Computed values

We ran PBEsol on Si: silicon with 1 As and 2 Ga added, and 1 Si removed, structure 879892 and found that its energy referenced to the starting point is -0.44 eV.
When HfO2: monoclinic HfO2 with 1 O and 1 H added, in charge state +1, structure 1b0464 is calculated with PBEsol, the energy referenced to the starting point is -0.10 eV.